First-principles data

[DFT-r2SCAN] rhombohedral RuCo3GeSi3 (space group #146) (remark: another spin order may be lower): magnetic moment = 1.22 μB per formula unit
[DFT-r2SCAN] K5BN2Cl2 (space group Immm): magnetic moment = 0.00 μB per formula unit
[DFT-r2SCAN] orthorhombic Y3GaO6 (space group #36): magnetic moment = 0.00 μB per formula unit
[DFT-r2SCAN] NdMn12 (space group I-4m2) (remark: 4f moments left out; the magnetic order is undecided): magnetic moment = 0.00 μB per formula unit
[r2SCAN+rVV10] hexagonal BaRhAs (space group #194): magnetic moment = 0.00 μB per formula unit
[r2SCAN+rVV10] half-Heusler ZrNiSn: magnetic moment = 0.00 μB per formula unit
[r2SCAN+U] monoclinic Ba3CoO4 (space group #15): magnetic moment = 3.00 μB per formula unit
[DFT-HSE06] monoclinic RbFeO(SO4) (space group #4): magnetic moment = 0.00 μB per formula unit
[DFT-r2SCAN] Rh2PdSn (space group I4/mmm): magnetic moment = 0.67 μB per formula unit
[DFT-PBE] orthorhombic Nd3Pt4Al4 (space group #71) (remark: 4f moments left out): magnetic moment = 0.00 μB per formula unit
[r2SCAN+U+rVV10] VBrF (space group C2/m): magnetic moment = 0.00 μB per formula unit
[DFT-r2SCAN] perovskite ScVO3 (remark: other calculations of this phase find no net moment): magnetic moment = 2.0 μB per formula unit